| Crystal | Space group | Theory | Result |
|---|---|---|---|
| La2O2ICl | P4mm | r2SCAN meta-GGA | atomic volume 23.3 A^3/atom |
| Ba$_3$Sr$_2$InAl$_5$ | P$\bar{6}$m2, no. 187 | r2SCAN meta-GGA | formation energy from the elements -0.35 eV per atom |